MoRh (P-6m2) / PET-OMAD-S (machine-learned potential) / elastic modulus C44 95.77 GPa / ν_VRH 0.343 / polycrystalline longitudinal sound velocity 5.347 km s⁻¹ / transverse sound velocity v_t of the polycrystalline aggregate 2.614 km s⁻¹ / θ_D from the mean sound velocity 360.5 K
Ba₆Rh₂Ag (P3̄1m) / DFT (r2SCAN) / number of interstitial electrons per formula unit 0.06
BaCaZn₃ (Cmcm) / DFT (r2SCAN) / formation energy from the elements -0.20 eV atom⁻¹
Th₂Fe₁₇ (R3̄m) / DFT (r2SCAN) / calculated band gap 0.00 eV